DFT results

According to r2SCAN, tetragonal BaPt₂Si₄ in I4/mmm, No. 139 has an E_above_hull of 101 meV/atom, an E_coh of 5.22 eV per atom, a total DOS at the Fermi energy of 0.47 per eV per atom, a bare Sommerfeld coefficient of 7.77 mJ/(mol K²), a ρ_calc of 7.11 g/cm3 and a formation energy with SOC of -0.627 eV per atom.

According to r2SCAN, monoclinic Co₂In₃ in C2/m, No. 12 has an E_above_hull of 86 meV/atom, an E_coh of 3.25 eV per atom, a total DOS at the Fermi energy of 0.33 per eV per atom, a bare Sommerfeld coefficient of 3.90 mJ/(mol K²) and a ρ_calc of 8.38 g/cm3.